DFT results

Compound, Symmetry, Functional, Result
VMoN₂, P-3m1, PBE, cell volume V 37.60 Å³; number of atoms in the cell 4
FeNiCl₄, C2/m, rev-vdW-DF2, unit-cell volume (12 atoms) 240.6 Å³; volume per atom 20.05 Å³
silver hydrogen fluoride, R-3m, PBEsol, conventional cell volume (hexagonal axes) 167.1 Å³; number of atoms in the cell 12; volume per atom 13.92 Å³
Nb3Ru, Fm-3m, LDA, volume of the unit cell (16 atoms) 256.5 Å³
RbCo2Se2, I4/mmm, PBEsol, conventional cell volume (10 atoms) 198.4 Å³; volume per atom 19.84 Å³
InSnSe₃, P-31m, rVV10, cell volume V 288.7 Å³; number of formula units Z 2
YSc₂Mo₄Ge₂Si₂, Immm, r2SCAN, volume of the unit cell (22 atoms) 388.5 Å³
LaThPbSb, Cmm2, PBEsol, unit cell volume (48 atoms) 1585 Å³
In₃GaAs₄, Pmm2, r2SCAN, conventional cell volume 215.7 Å³; number of atoms in the cell 8
Gd211, Pnma, HSE06, unit cell volume 509.0 Å³; number of formula units Z 4; volume per atom 14.14 Å³
Zn₃P₂S₈, P-4n2, r2SCAN, unit cell volume (Z = 2) 557.7 Å³; volume per atom 21.45 Å³
PmYNb₂O₈, I-4, r2SCAN, volume of the conventional unit cell 307.7 Å³; number of formula units Z 2
KLiNb₂O₆, C2, PET-MAD-S 1.6 (machine-learned potential), unit-cell volume (20 atoms) 276.7 Å³
MnCuCo₂Pt₂Ni₂, P4/mmm, PBE, cell volume 202.5 Å³; number of atoms in the cell 16
barium arsenide, P-3m1, PBEsol, conventional cell volume 181.6 Å³; number of formula units Z 1
YSc₄AlN₆, Pmmm, PBEsol, cell volume 135.5 Å³; number of formula units Z 1